Computed values

compound  symmetry  case  theory  result  experiment
TiMn2Pt9  P4/mmm  -  DFT (r2SCAN)  magnetisation 0.61 T; spin polarisation at Fermi level 26 %  -
Sn3NiLa  Pmn21, orthorhombic  -  DFT (r2SCAN)  states at the Fermi level per eV per atom of its element (La 5d) 0.30; states at the Fermi level per eV per atom of its element (La 4f) 0.090; states at the Fermi level per eV per atom of its element (Ni 3d) 0.23; states at the Fermi level per eV per atom of its element (Sn 5s) 0.038; states at the Fermi level per eV per atom of its element (Sn 5p) 0.22  -
In3La7  Immm, orthorhombic  -  DFT (r2SCAN)  interband ε2 (3 eV) 11; interband ε2 (5 eV) 5.5  -
BeCoAlO4  Pnma  -  r2SCAN+U  shear modulus 158 GPa; Young's modulus 391 GPa  -
IrSc6Sb2  P-62m, hexagonal  (10-10) surface plane, Sc-terminated, with Sb beneath  DFT (r2SCAN)  moment within spheres of topmost atoms (Sc) 0.19 μB  -
In4GeSb2Te  I-42m  -  HSE06+SOC  undoped Seebeck coefficient with scattering by density of states (300 K) -347 μV/K; undoped Seebeck coefficient with scattering by density of states (600 K) -158 μV/K; undoped Seebeck coefficient with scattering by density of states (900 K) -105 μV/K  -
HfTi4N4  I4/m  (001) surface, 6.3 Å film  DFT-PBEsol  work function 2.74 eV  -
F-43m SiGe(110) on Pa-3 SrN2O6(110)  -  -  r2SCAN+rVV10  work of separation 0.59 J/m²; shortest distance across 1.75 Å  -
AlGa2Sb3  I-4m2, tetragonal  -  r2SCAN+rVV10 with HSE06 band edges  p type limit above valence band -0.71 eV; n type limit below conduction band -0.01 eV  -
AuAgBa4O  Cmcm, orthorhombic  -  DFT (r2SCAN)  absorption of a small sphere in water (400 to 700 nm) 39 μm²/μm³; absorption of a small sphere in water (700 to 1350 nm) 12 μm²/μm³  -
CoNbSi  Pnma, orthorhombic  -  DFT (r2SCAN)  superconducting temperature at other mu star (0.10) 0.00 K; superconducting temperature at other mu star (0.16) 0.00 K  -
Pd2Fe  P-3m1, trigonal  -  DFT (r2SCAN)  site moments (Fe) 3.31 μB; site moments (Pd) 0.31 μB  -
Sc2AlCrS6  R3  -  DFT (r2SCAN)  effective density of valence states at 300 K 1.4e+19 per cm³; distance to the next valence band of its spin 0.11 eV; distance to the valence top of the other spin 0.02 eV  -
Mo2LaO6  P21, monoclinic  -  r2SCAN+U  calculated band gap 1.54 eV  -
Ru4IrNiAl4  P4mm  (110) surface, 6.2 Å film  hybrid DFT (HSE06)  density of states within about 0.2 eV of the Fermi level 0.541 states/eV per atom  -
Ga4Co2Sc3  C2/m, monoclinic  -  DFT (r2SCAN)  formation energy -0.53 eV/atom  -
OsS2  Pnnm  -  r2SCAN+rVV10  density 9.13 g/cm³; cohesive energy 5.41 eV/atom  OsS2 (Pa-3): cohesive energy = 5.19 eV per atom; OsS2 (erlichmanite, Pa-3): density = 9.52 g/cm³ (from X-ray cell)
CrNbGe  P-62m, hexagonal  -  r2SCAN+SOC  orbital moments (spins along a, Nb) -0.008 μB  -
AlCuAgF6  C2/c, monoclinic  -  r2SCAN+U  energy above hull 43 meV/atom; density 4.41 g/cm³  -
InMn2AgTe4  I-42m, tetragonal  -  r2SCAN+rVV10  mean on site force constant (Ag) 52 N/m; mean on site force constant (Mn) 90 N/m; mean on site force constant (In) 115 N/m; mean on site force constant (Te) 107 N/m  -
Cr3AlC2 MAX phase  P63/mmc  -  DFT-PBEsol  magnetic moment 0.20 μB/atom  -
AuGeAs  C2, monoclinic  electron carriers  HSE06+SOC  highest power factor over relaxation time (300 K) 19 ×10¹⁰ W/(m K² s); highest power factor over relaxation time (600 K) 56 ×10¹⁰ W/(m K² s); highest power factor over relaxation time (900 K) 94 ×10¹⁰ W/(m K² s)  -
ZnPt2Sc  P4/mmm, tetragonal  -  MACE-MPA-0 (machine-learned potential)  formation energy -0.97 eV/atom  -
Fe7Ni3  C2/m  -  DFT (r2SCAN)  calculated band gap 0.00 eV  -